Simulation summary

Q: What does r2SCAN give for Ga8FeEr2 (P4/mmm) (remark: 4f moments left out)?
A: The d(log moment)/d(log volume) is 1.73 and the K is 81.5 GPa.

Q: What does r2SCAN give for AlMn4Ti (F-43m)?
A: The d(log moment)/d(log volume) is 2.28 and the K is 96.8 GPa.

Task: estimate the r2SCAN result for MnSc2Si2 (C2/m).
Answer: d(log moment)/d(log volume) 1.14 and K 100 GPa

Task: estimate the r2SCAN result for V3Ag2TeS6 (Pm).
Answer: d(log moment)/d(log volume) 9.94 and K 57.8 GPa

Task: estimate the r2SCAN result for Pt2CoSc4 (R-3m).
Answer: d(log moment)/d(log volume) 2.22 and K 111 GPa

Task: estimate the r2SCAN result for Pd2Ni3Ti4 (C2/m).
Answer: d(log moment)/d(log volume) 0.68 and K 169 GPa

Task: estimate the r2SCAN result for Fe8BaAs4 (I4/m).
Answer: d(log moment)/d(log volume) 0.57 and K 88.0 GPa

Q: What does r2SCAN give for Hf2PdAg3 (P4mm)?
A: The d(log moment)/d(log volume) is 0.78 and the K is 141 GPa.